DFT results

Task: estimate the HSE06+D3 result for CdI2-type vanadium diiodide (+3% uniaxial strain along [1-100]).
Answer: min. optical phonon freq. at Γ (imag. as negative) 85.48 cm⁻¹

Task: estimate the DFT-r2SCAN result for molybdenum dinitride (MoN<sub>2</sub>) in P-6m2, hexagonal (-3% biaxial strain in the (0001) plane).
Answer: min. optical phonon freq. at Γ (imag. as negative) 597.8 cm⁻¹, average lattice thermal conductivity at 300 K 203.1 W/mK, lattice thermal conductivity κ<sub>⊥</sub> (normal to c) at 300 K 180.8 W/mK and directionally averaged lattice thermal conductivity at 300 K without isotope scattering 290.0 W/mK

Task: estimate the DFT-PBEsol result for InPd<sub>7</sub> in I4/mmm, tetragonal.
Answer: min. optical phonon freq. at Γ (imag. as negative) 99.99 cm⁻¹

Q: What does DFT-PBEsol give for Y2In2GaN5 in R-3m (-0.75% biaxial strain in the (10-10) plane)?
A: The min. optical phonon freq. at Γ (imag. as negative) is 55.56 cm⁻¹.

Task: estimate the DFT-HSE06 result for PdW<sub>4</sub> in Fmmm, orthorhombic.
Answer: min. optical phonon freq. at Γ (imag. as negative) -60.49 cm⁻¹

Task: estimate the DFT-r2SCAN result for ordered HfSi<sub>0.75</sub>Ge<sub>0.25</sub> in Pmm2, orthorhombic.
Answer: min. optical phonon freq. at Γ (imag. as negative) 78.63 cm⁻¹

Q: What does DFT-PBEsol give for AlMnNi in P4/nmm, tetragonal?
A: The min. optical phonon freq. at Γ (imag. as negative) is 152.4 cm⁻¹.

Task: estimate the DFT-HSE06 result for LaPRh in I4<sub>1</sub>md, tetragonal (-2.4% uniaxial strain along [110]).
Answer: min. optical phonon freq. at Γ (imag. as negative) 86.32 cm⁻¹

Q: What does DFT-HSE06 give for Ba<sub>3</sub>OS<sub>4</sub>Si in R3m, rhombohedral?
A: The min. optical phonon freq. at Γ (imag. as negative) is 35.92 cm⁻¹.

Task: estimate the DFT-r2SCAN result for molybdenum disilicide (MoSi<sub>2</sub>) in Cmcm, orthorhombic.
Answer: min. optical phonon freq. at Γ (imag. as negative) 149.4 cm⁻¹

Task: estimate the rVV10 result for AsGeLi in R-3m, rhombohedral (on the lattice of LiSnAs).
Answer: min. optical phonon freq. at Γ (imag. as negative) 35.60 cm⁻¹

Task: estimate the optB88-vdW result for YAg2 in I4/mmm.
Answer: min. optical phonon freq. at Γ (imag. as negative) 100.8 cm⁻¹

Task: estimate the SevenNet-0 (machine-learned potential) result for Hf<sub>2</sub>N<sub>3</sub>Ti<sub>2</sub> in C2/m, monoclinic.
Answer: min. optical phonon freq. at Γ (imag. as negative) 99.68 cm⁻¹

Task: estimate the DFT-r2SCAN result for IrNiPdTa in I-4m2, tetragonal.
Answer: min. optical phonon freq. at Γ (imag. as negative) 122.6 cm⁻¹

Q: What does DFT-r2SCAN give for NbPt<sub>3</sub>Ru<sub>6</sub>Ta<sub>2</sub> in C2/m, monoclinic?
A: The min. optical phonon freq. at Γ (imag. as negative) is 94.28 cm⁻¹.

Task: estimate the MACE-MPA-0 (machine-learned potential) result for Au<sub>2</sub>SbSn in R-3m, rhombohedral.
Answer: min. optical phonon freq. at Γ (imag. as negative) 70.61 cm⁻¹

Q: What does rVV10 give for ClF<sub>2</sub>La in R-3m, rhombohedral?
A: The min. optical phonon freq. at Γ (imag. as negative) is 53.38 cm⁻¹.

Task: estimate the DFT-r2SCAN result for HfHgTi in P4/nmm, tetragonal (on the lattice of HfTiAg).
Answer: min. optical phonon freq. at Γ (imag. as negative) 70.11 cm⁻¹

Task: estimate the DFT-HSE06 result for Li5AuCu4 in Cmmm.
Answer: min. optical phonon freq. at Γ (imag. as negative) 51.36 cm⁻¹

Task: estimate the SevenNet-0+D3(BJ) (machine-learned potential) result for HfLaO<sub>6</sub>Sb in P312, trigonal.
Answer: min. optical phonon freq. at Γ (imag. as negative) 98.31 cm⁻¹

Task: estimate the DFT-PBEsol result for Cs2MoOBr5 in I4mm (-3% biaxial strain in the (001) plane).
Answer: min. optical phonon freq. at Γ (imag. as negative) 13.50 cm⁻¹

Q: What does DFT-PBEsol give for Mg<sub>2</sub>Se<sub>4</sub>TeZn<sub>3</sub> in R3m, rhombohedral (-3.6% uniaxial strain along [1-100])?
A: The min. optical phonon freq. at Γ (imag. as negative) is 20.68 cm⁻¹.

Task: estimate the GFN1-xTB (tight binding) result for Al<sub>2</sub>GaP<sub>3</sub> in P3m1, trigonal (-1.6% uniaxial strain along [0001]).
Answer: min. optical phonon freq. at Γ (imag. as negative) 72.70 cm⁻¹

Task: estimate the PET-OMat-S (machine-learned potential) result for Heusler Ni<sub>2</sub>SnV in Fm-3m, cubic.
Answer: min. optical phonon freq. at Γ (imag. as negative) 111.3 cm⁻¹

Task: estimate the DFT-PBEsol result for AlGaN<sub>4</sub>Sc<sub>2</sub> in C2/m, monoclinic.
Answer: min. optical phonon freq. at Γ (imag. as negative) 146.4 cm⁻¹, mean electronic dielectric constant ε<sub>∞</sub> 8.452 and mean long-wavelength refractive index 2.907

Q: What does PET-MAD-S 1.6 (machine-learned potential) give for AlCsTe<sub>2</sub> in I4/mcm, tetragonal?
A: The min. optical phonon freq. at Γ (imag. as negative) is 39.06 cm⁻¹, the average lattice thermal conductivity at 300 K is 1.398 W/mK, the lattice thermal conductivity κ<sub>⊥</sub> (normal to c) at 300 K is 0.646 W/mK, the lattice thermal conductivity parallel to c (300 K) is 2.902 W/mK and the directionally averaged lattice thermal conductivity at 300 K without isotope scattering is 1.409 W/mK.

Task: estimate the AM05 result for Pt3Mg in Pm-3m.
Answer: min. optical phonon freq. at Γ (imag. as negative) 123.5 cm⁻¹

Q: What does rigid-ion Morse (force field) give for O<sub>6</sub>SnTi<sub>2</sub> in Ima2, orthorhombic?
A: The min. optical phonon freq. at Γ (imag. as negative) is 19.32 cm⁻¹.

Task: estimate the DFT-PBEsol result for AsCdPSn in I2<sub>1</sub>2<sub>1</sub>2<sub>1</sub>, orthorhombic (+2% biaxial strain in the (100) plane, other dimensions held).
Answer: min. optical phonon freq. at Γ (imag. as negative) 51.99 cm⁻¹

Q: What does DFT-r2SCAN give for CdPb<sub>3</sub>Te<sub>4</sub> in Pmm2, orthorhombic?
A: The min. optical phonon freq. at Γ (imag. as negative) is 21.82 cm⁻¹.

Task: estimate the PET-OMAD-S (machine-learned potential) result for CuIn3Sb2Te2 in P-4m2.
Answer: min. optical phonon freq. at Γ (imag. as negative) 37.79 cm⁻¹

Q: What does DFT-PBEsol give for Ba3CaSe4 in Cmmm?
A: The min. optical phonon freq. at Γ (imag. as negative) is 53.58 cm⁻¹, the average lattice thermal conductivity at 300 K is 3.074 W/mK, the directionally averaged lattice thermal conductivity at 300 K without isotope scattering is 3.102 W/mK, the mean electronic dielectric constant ε<sub>∞</sub> is 5.649 and the mean long-wavelength refractive index is 2.377.